According to r2SCAN+rVV10, Sr$_8$P$_5$Cl (I$\bar{4}$) has a nearest neighbours (Sr–P) of 2.98 Å and a nearest neighbours (Sr–Cl) of 3.14 Å.
According to r2SCAN, ordered Ta$_{0.5}$Nb$_{0.5}$W$_2$ (P$\bar{3}$m1) has a nearest neighbours (W–W) of 2.76 Å and a nearest neighbours (Ta–Nb) of 2.78 Å.